With r2SCAN with HSE06 band edges, we obtain for a Bi-on-Cd antisite defect in CdBiS2Br in C2/m (direct coordinates 0 0 0.5, Wyckoff symbol 2c) (remark: further charges may be stable) a (0/+1) donor level above the valence band of 2.57 eV and a (0/+1) donor level below the conduction band of 0.01 eV.